Simulation summary

Q: What does r2SCAN meta-GGA give for barium platinum silicide (Ba2PtSi3) in Fmmm, orthorhombic?
A: The Pt–Si nearest-neighbor distance is 2.41 Å and the Ba–Si nearest-neighbor distance is 3.47 Å.

Task: estimate the HSE06 hybrid DFT result for strontium manganese zirconium oxide (Sr2MnZrO6) in Fm-3m, cubic.
Answer: largest site-resolved magnetic moment 2.57 μ_B, μ0M 0.00 T and lowest energy among non-FM spin configurations, referenced to FM -14 meV per magnetic atom

Task: estimate the r2SCAN meta-GGA result for a neutral Zn vacancy in Ta4PtZn2 in I4/mmm (Zn-rich).
Answer: ΔEf 2.37 eV

Q: What does r²SCAN with HSE06 band edges give for crystalline WZrN2 on amorphous Al2O3 with 7 O/nm² between them (remark: a learned potential made the glass; doubtful)?
A: The p-type Schottky barrier height is 3.166 eV.

Task: estimate the r²SCAN with spin–orbit coupling result for LaCuOSe (lanthanum copper oxyselenide) in P4/nmm, tetragonal.
Answer: ratio of a-axis electrical conductivity to relaxation time at 900 K without doping 0.00014 ×10¹⁸ per Ω m s and c-axis electrical conductivity per relaxation time σ/τ of the undoped material at 900 K 1.4e-05 ×10¹⁸ per Ω m s

Q: What does r²SCAN+D3(BJ)-ATM+SOC give for Au3 Bi1 H3 La3 P1 Sb1 in R3, rhombohedral?
A: The formation energy per atom is -0.85 eV per atom.

Q: What does r²SCAN+U give for titanium vanadium oxide (Ti2V4O9) in P-3c1, trigonal?
A: The ΔE_hull is 0.0 meV/atom and the density ρ is 4.77 g/cc.

Q: What does r2SCAN meta-GGA give for BaMg10Al2 intermetallic in Fmmm, orthorhombic?
A: The absorption cross section per particle volume (C_abs/V) for a small sphere immersed in water, 400 to 700 nm is 9.6 μm²/μm³ and the absorption cross section per particle volume (C_abs/V) for a small sphere immersed in water, 700 to 1350 nm is 2.4 μm²/μm³.

Task: estimate the r2SCAN meta-GGA result for ordered ZnTe0.125Se0.875 in F-43m, cubic.
Answer: shear modulus μ 29 GPa and Young's modulus 76 GPa

Q: What does r2SCAN meta-GGA give for ordered In0.5Al0.5As0.25Sb0.75 in P-4m2, tetragonal?
A: The lowest zone-center optical phonon frequency (negative if imaginary) is 47.28 cm-1.

Q: What does PET-OMat-S (machine-learned potential) give for ordered Sn0.25Ge0.125Si0.625 in P3m1, trigonal (biaxially strained by +1.6% in the (0001) plane, cell otherwise fixed)?
A: The lowest zone-center optical phonon frequency (negative if imaginary) is 44.35 cm-1.

Task: estimate the r²SCAN with HSE06 band edges result for Nb replacing Hf in erbium hafnium sulfide (Er2HfS5) in Pnma, orthorhombic.
Answer: PL FWHM (300 K, hole capture, initial charge 0) 0.28 eV